Calculated properties

| Crystal | Symmetry | Functional | Result |
|---|---|---|---|
| Co<sub>2</sub>PtSi<sub>6</sub> | I4/mmm, #139 | SevenNet-0 (machine-learned potential) | unit cell volume 249.8 Å³; number of formula units Z 2 |
| indium(III) arsenide | P-6m2, #187 | TPSS | conventional cell volume (Z = 1) 45.15 Å³ |
| Rb<sub>3</sub>TaO<sub>4</sub> | Pnma, #62 | r2SCAN | cell volume V 711.7 Å³; number of atoms in the cell 32 |
| K2YF5 | Cmcm | r2SCAN | volume of the unit cell (32 atoms) 704.3 Å³; volume per atom 22.01 Å³ |